Computed values

Calculations on tetragonal Ni₃AlTe₄ (space group I4̄2m) with r²SCAN yield a cell volume V (16 atoms) of 389.9 Å³. Calculations on monoclinic Zr₂GeO₆ (space group C2/c) with GGA-PBEsol yield a volume of the unit cell (72 atoms) of 778.3 Å³. Calculations on zinc telluride with LAK yield a unit cell volume (8 atoms) of 240.2 Å³ and a volume per atom of 30.03 Å³. With r²SCAN, we obtain for tetragonal CaAlIn₅ (space group P4/mmm) a volume of the conventional unit cell of 178.6 Å³, a number of formula units Z of 1 and a volume per atom of 25.51 Å³. With r2SCAN+D3(BJ), we obtain for orthorhombic CaYIr₂Ga (space group Imm2) a volume of the conventional unit cell of 198.5 Å³ and a number of formula units Z of 2. Calculations on PdAgSnSb (space group P3m1) with PW91 yield a unit-cell volume of 90.42 Å³ and a number of formula units Z of 1. With GGA-PBEsol, we obtain for tetragonal YZr₂Cu (space group P4mm) a unit cell volume of 85.14 Å³ and a number of atoms in the cell of 4. With OFR2, we obtain for hexagonal TiFeIr₆ (space group P6̄m2) (remark: not the ground state) a unit-cell volume of 110.9 Å³ and a number of formula units Z of 1. With RPBE, we obtain for Cu2ZnSnS4 (space group I-4) a volume of the conventional unit cell of 346.7 Å³ and a number of formula units Z of 2. Calculations on orthorhombic Zr₃RhN (space group Cmcm) with PET-MAD-S 1.6 (machine-learned potential) yield a unit cell volume (Z = 4) of 336.7 Å³. With r²SCAN, we obtain for orthorhombic aluminium selenide (space group Pna2₁) a unit-cell volume of 881.7 Å³, a number of atoms in the cell of 40 and a volume per atom of 22.04 Å³. With GGA-PBEsol, we obtain for hexagonal CuTaSn (space group P6₃/mmc) a cell volume V (Z = 2) of 99.26 Å³ and a volume per atom of 16.54 Å³. Calculations on trigonal ordered Cd₀.₅Zn₀.₅Se₀.₂₅Te₀.₇₅ (space group P3m1) with r2SCAN+rVV10 yield a cell volume V (8 atoms) of 238.2 Å³ and a volume per atom of 29.77 Å³. Calculations on orthorhombic AgGaTeSe (space group I2₁2₁2₁) with LC-ωPBE yield a unit-cell volume of 422.7 Å³ and a number of formula units Z of 4. Calculations on orthorhombic Ca₂PdAu (space group Amm2) with rSCAN yield a volume of the unit cell (8 atoms) of 195.1 Å³. With r²SCAN, we obtain for orthorhombic Zr₃GeSi (space group Cmmm) a unit-cell volume of 382.2 Å³, a number of formula units Z of 4 and a volume per atom of 19.11 Å³.